formula  symmetry  functional  shear modulus [GPa]  Young's modulus E [GPa]  Poisson ratio  crystal density [g cm⁻³]  bulk modulus B [GPa]  universal elastic anisotropy index
Ba2CoSbO6  No. 139  r2SCAN+U  86.8  213  0.23  6.85  126  0.37